DFT results

- zinc-blende SiGe, B_Si-F_i complex, ordered mixed crystal: HSE06 hybrid DFT (remark: B_Si–F_i can rearrange into a lower defect) metastable transition level above valence band (-1/-2) 0.63 eV, metastable transition level below conduction band (-1/-2) 0.46 eV
- monoclinic hafnium oxide, La_Hf-Mg_Hf complex: r2SCAN meta-GGA metastable transition level above valence band (-2/-3) 1.19 eV
- wurtzite zinc oxide (P6_3mc), S_O-S_O complex: HSE06 hybrid DFT metastable transition level above valence band (+2/+1) 0.69 eV, metastable transition level below conduction band (+2/+1) 1.84 eV, metastable transition level above valence band (+1/0) 0.45 eV, metastable transition level below conduction band (+1/0) 2.08 eV
- rutile (titanium dioxide), Al_Ti-Mg_Ti complex: HSE06 hybrid DFT (remark: sensitive to the host's soft mode) metastable transition level above valence band (0/-1) 0.70 eV, metastable transition level below conduction band (0/-1) 2.68 eV, metastable transition level above valence band (-1/-2) 0.71 eV, metastable transition level below conduction band (-1/-2) 2.68 eV, metastable transition level above valence band (-2/-3) 0.30 eV, metastable transition level below conduction band (-2/-3) 3.08 eV